Simulation summary

Formula	Space group	Theory	Remark	Result
Be4KSb3	P4/mmm, no. 123	PBEsol	-	volume of the conventional unit cell 169.8 Å³; number of atoms in the cell 8
Ba8Sr2Au3WO16	P-4m2	r²SCAN	-	volume of the conventional unit cell 525.9 Å³; number of formula units Z 1; volume per atom 17.53 Å³
ordered CdS0.5Se0.5	P3m1, no. 156	LAK	-	volume of the conventional unit cell (4 atoms) 113.8 Å³
SnSi5Ge6	P3m1, no. 156	r²SCAN	-	volume of the conventional unit cell (Z = 1) 270.1 Å³
MgTl2O2	R-3m, no. 166	rev-vdW-DF2	-	volume of the conventional unit cell (hexagonal axes) 257.4 Å³; number of atoms in the cell 15; volume per atom 17.16 Å³
NpAsTe	P4/nmm, no. 129	LDA	-	volume of the conventional unit cell 139.3 Å³; number of atoms in the cell 6
ordered SnS0.25Se0.25Te0.5	Pm, no. 6	rev-vdW-DF2	-	volume of the conventional unit cell 235.3 Å³; number of atoms in the cell 8
AlGaTe3	Imma, no. 74	PET-OMat-S (machine-learned potential)	-	volume of the conventional unit cell (Z = 4) 584.0 Å³
CdNi4Sc	F-43m, no. 216	WC	-	volume of the conventional unit cell (24 atoms) 313.0 Å³
Na2GeI4	I4/mmm, no. 139	PBEsol	-	volume of the conventional unit cell 532.2 Å³; number of atoms in the cell 14
Pt2Fe2V	C2/m, no. 12	PBEsol	doubtful	volume of the conventional unit cell 131.4 Å³; number of atoms in the cell 10
L21 InCu2Tm	-	r²SCAN	-	volume of the conventional unit cell (16 atoms) 276.5 Å³; volume per atom 17.28 Å³
BN	F-43m, no. 216	GFN1-xTB (tight binding)	-	volume of the conventional unit cell (Z = 4) 47.12 Å³
WTaGeSi3	P4mm, no. 99	WC	-	volume of the conventional unit cell (Z = 1) 86.15 Å³; volume per atom 14.36 Å³
EuMgPd	Pnma	r²SCAN	-	volume of the conventional unit cell 280.9 Å³; number of formula units Z 4
Pb7SnSi4	P1, no. 1	PBEsol	-	volume of the conventional unit cell (Z = 1) 359.1 Å³; volume per atom 29.93 Å³